Calculated properties

At the r2SCAN level, Y7Sn3C2 (I4/mmm) shows a nearest neighbours (Y–C) of 2.42 Å and a nearest neighbours (Y–Sn) of 3.16 Å.
According to r2SCAN+rVV10, CuHg2GaSe4 (I-42m, #121) has a nearest neighbours (Cu–Se) of 2.41 Å, a nearest neighbours (Ga–Se) of 2.43 Å and a nearest neighbours (Hg–Se) of 2.65 Å.
At the r2SCAN level, HoCuIn (P-62m, #189) shows a nearest neighbours (Cu–In) of 2.71 Å and a nearest neighbours (Ho–Cu) of 2.96 Å.
According to r2SCAN+rVV10, PdPt3In2Te6 (P-3m1, #164) has a nearest neighbours (Pt–Te) of 2.64 Å, a nearest neighbours (Pd–Te) of 2.74 Å and a nearest neighbours (Pt–In) of 2.82 Å.
At the r2SCAN level, SrBeHf2N4 (Cmcm) shows a nearest neighbours (Be–N) of 1.72 Å, a nearest neighbours (Hf–N) of 2.17 Å and a nearest neighbours (Sr–N) of 2.63 Å.
According to r2SCAN, K2Ca2Si2O7 (P-31m, #162) has a nearest neighbours (Si–O) of 1.63 Å, a nearest neighbours (Ca–O) of 2.36 Å and a nearest neighbours (K–O) of 2.84 Å.
At the r2SCAN+rVV10 level, RbHBrF (Cm, #8) shows a nearest neighbours (H–F) of 0.98 Å, a nearest neighbours (H–Br) of 2.00 Å and a nearest neighbours (Rb–F) of 2.77 Å.
According to r2SCAN, TlUO2(HSeO3)(SeO3) (P21/c) has a nearest neighbours (H–O) of 0.99 Å, a nearest neighbours (Se–O) of 1.68 Å, a nearest neighbours (U–O) of 1.79 Å and a nearest neighbours (Tl–O) of 2.79 Å.